BiFeAs2O8 [I-4m2, no. 119] / r2SCAN+U (remark: has imaginary modes) / min. phonon freq. (imag. as negative) -52 1/cm / highest phonon frequency ω_max 932 1/cm / frequency of the highest longitudinal optical (LO) mode at the Γ point 927 1/cm
TiZr2NaF11 [C2/m, no. 12] / r2SCAN+U (remark: has imaginary modes) / min. phonon freq. (imag. as negative) -55 1/cm / highest phonon frequency ω_max 658 1/cm / frequency of the highest longitudinal optical (LO) mode at the Γ point 658 1/cm
beta-rubidium carbonate / r²SCAN (remark: has imaginary modes) / min. phonon freq. (imag. as negative) -25 1/cm / highest phonon frequency ω_max 1498 1/cm / frequency of the highest longitudinal optical (LO) mode at the Γ point 1498 1/cm
FeSO4·2H2O [Pccn, no. 56] / r2SCAN+U (remark: has imaginary modes) / min. phonon freq. (imag. as negative) -214 1/cm / highest phonon frequency ω_max 3776 1/cm / frequency of the highest longitudinal optical (LO) mode at the Γ point 3776 1/cm